DFT results

According to RPA+ on r²SCAN's orbitals, a Schottky pair in BaS (rock-salt) (remark: not checked against measurements) has a formation energy for well-separated, fully charged defects of 5.15 eV.